InAl2AsSb2 [P3m1]; optB86b-vdW; unit cell volume 176.3 Å³; number of atoms in the cell 6
Y2PdGe [Amm2]; r²SCAN; unit cell volume 182.9 Å³; number of formula units Z 2
C2N4S2 [C2/m]; r2SCAN+D4; unit cell volume 253.8 Å³; number of formula units Z 2
GeTi2SnO6 [P4/mmm]; PBEsol; unit cell volume 115.8 Å³; number of atoms in the cell 10; volume per atom 11.58 Å³
spinel CdAl2O4; PBEsol; unit cell volume 591.5 Å³; number of atoms in the cell 56; volume per atom 10.56 Å³
ZrAgAl [Imma]; r²SCAN; unit cell volume 219.4 Å³; number of formula units Z 4
Ti6Rh7Al16 [Fm-3m]; r²SCAN; unit cell volume (Z = 4) 1747 Å³
Y8Sb3AsTe4 [R-3m]; r2SCAN+rVV10; unit cell volume (hexagonal axes, 48 atoms) 1376 Å³
TiWO5 [Pnma]; r2SCANh; unit cell volume (Z = 4) 465.1 Å³; volume per atom 16.61 Å³
Ta2Mo3 [R-3m]; r2SCAN+SOC; unit cell volume (hexagonal axes) 246.9 Å³; number of atoms in the cell 15
KCaFeBr5 [C2/c]; r2SCAN+U+rVV10; unit cell volume (32 atoms) 1063 Å³; volume per atom 33.23 Å³
Nb3Ag2 [Fmmm]; r²SCAN; unit cell volume (20 atoms) 353.7 Å³
ZrSnSe4 [P2/m]; PBE+D3(BJ); unit cell volume 151.0 Å³; number of atoms in the cell 6; volume per atom 25.17 Å³
LiCoO2 [R3m]; r2SCAN+U; unit cell volume (hexagonal axes) 98.76 Å³; number of formula units Z 3
V2Fe4GeSi [P4/mmm]; r²SCAN; unit cell volume (8 atoms) 92.08 Å³
HfN [P6_3/mmc]; LAK; unit cell volume 47.15 Å³; number of formula units Z 2